At the r²SCAN level, Hf₅N₂Zr₃ in Ibam shows a unit cell volume of 742.4 Å³, a number of formula units Z of 4 and a volume per atom of 18.56 Å³.
According to PBEsol, AgNb₃Ta₂ in Cmmm has a unit cell volume (12 atoms) of 209.0 Å³.
At the PBEsol level, CNTi₂ in Pmmn shows a unit-cell volume of 77.02 Å³ and a number of formula units Z of 2.
According to SevenNet-0 (machine-learned potential), AsOTa in P2₁/c has a unit cell volume of 189.4 Å³ and a number of formula units Z of 4.
At the r2SCAN+rVV10 level, P₂S₇Sn in P1 shows a volume of the conventional unit cell (Z = 6) of 1390 Å³.
At the r²SCAN level, FeGe₂Mg₂Zn in P4/nmm shows a conventional cell volume of 205.4 Å³, a number of formula units Z of 2 and a volume per atom of 17.12 Å³.
At the SOGGA level, Al₄W in I4/m shows a volume of the conventional unit cell (10 atoms) of 150.4 Å³.
According to r²SCAN, AgAs₂ in P2₁/c has a volume of the unit cell of 274.4 Å³ and a number of atoms in the cell of 12.
According to r2SCAN+rVV10, Gd2SnI2 in P-3m1 has a cell volume of 179.8 Å³ and a number of atoms in the cell of 5.
At the r²SCAN level, Be₂C₉Sc₂Ta₆ in R-3m shows a volume of the conventional unit cell (hexagonal axes) of 609.9 Å³ and a number of formula units Z of 3.
According to r²SCAN, In₆Ni₄Sr in I-42m has a cell volume (Z = 2) of 432.7 Å³.
According to PBE+U, K₂Na₄Ni₂O₅ in P4₂/mnm has a conventional cell volume of 421.5 Å³ and a number of atoms in the cell of 26.
According to r²SCAN, GeRhSr₂ in P4/nmm has a unit cell volume of 260.9 Å³ and a number of atoms in the cell of 8.
According to r²SCAN, Eu₆O₁₂Ru in R-3 has a cell volume V (hexagonal axes, 57 atoms) of 801.4 Å³ and a volume per atom of 14.06 Å³.
At the r2SCAN+rVV10 level, LiP₄Pa₇S₁₂ in P1 shows a volume of the conventional unit cell of 558.2 Å³ and a number of formula units Z of 1.
At the r2SCAN+SOC level, Sr2Pd in I4/mmm shows a conventional cell volume of 208.3 Å³, a number of atoms in the cell of 6 and a volume per atom of 34.72 Å³.
At the r²SCAN level, Mg2Bi in P6/mmm shows a cell volume (Z = 1) of 77.40 Å³ and a volume per atom of 25.80 Å³.
At the r2SCAN+D3(BJ) level, ClH₂I₃Lu₂ in P3m1 shows a conventional cell volume of 189.1 Å³, a number of atoms in the cell of 8 and a volume per atom of 23.64 Å³.
At the PBE level, Cu3VSe2S2 in Cmm2 shows a unit cell volume (16 atoms) of 339.7 Å³.
At the r2SCAN+U+rVV10 level, Cl₆K₂LiMo in R-3m shows a cell volume V (hexagonal axes, 60 atoms) of 1469 Å³.
According to PBEsol, HgS₃Te₂Zn₄ in Cm has a unit cell volume of 469.5 Å³, a number of formula units Z of 2 and a volume per atom of 23.47 Å³.
According to HSE06, TlNaS in P4/nmm has a unit-cell volume of 154.9 Å³ and a number of atoms in the cell of 6.
At the PET-OMAD-S (machine-learned potential) level, ScHfAl4 in F-43m shows a unit cell volume of 414.3 Å³ and a number of atoms in the cell of 24.
At the revTPSS level, AlInSi₄Y₄ in P4/m shows a volume of the conventional unit cell of 205.0 Å³ and a number of formula units Z of 1.